Simulation summary

CrAu₃ (Pm3̄m); r²SCAN; conventional cell volume: 68.38 Å³; number of atoms in the cell: 4; volume per atom: 17.10 Å³
MgIrLiZn (F222); PET-OMAD-S (machine-learned potential); unit cell volume (16 atoms): 224.4 Å³; volume per atom: 14.03 Å³
Mn₅HgS₂Te₄ (P3m1); HSE06 (remark: not the ground state); volume of the unit cell (Z = 1): 356.5 Å³
InSn (P6₃/mmc); revTPSS; volume of the unit cell: 112.6 Å³; number of atoms in the cell: 4
Fe₂O (Pn3̄m); PBE; cell volume V (6 atoms): 78.00 Å³
Ir₂FeSi (Cmcm); r²SCAN; unit cell volume (16 atoms): 216.0 Å³; volume per atom: 13.50 Å³
Bi₂SbSe₄ (C2/m); r2SCAN+rVV10; cell volume V (Z = 2): 420.7 Å³
WMo₂Pt₂ (I4mm); PBEsol; unit cell volume: 152.9 Å³; number of atoms in the cell: 10; volume per atom: 15.29 Å³